DFT results

Task: estimate the r2SCAN with spin–orbit coupling result for intermetallic Co₂Ni₅Cu [Immm, orthorhombic].
Answer: dimensionless magnetic hardness (κ) 0.74, theoretical (BH)_max 182 kJ/m³ and spin magnetisation 0.96 T

Task: estimate the r2SCAN with spin–orbit coupling result for intermetallic Cr₂Ni₅Ir [Pbam, orthorhombic].
Answer: dimensionless magnetic hardness (κ) 3.05, theoretical (BH)_max 37 kJ/m³ and spin magnetisation 0.43 T

Task: estimate the r2SCAN with spin–orbit coupling result for Fe₉Ge (iron germanide) [C2/m, monoclinic].
Answer: dimensionless magnetic hardness (κ) 0.19 and spin magnetisation 2.27 T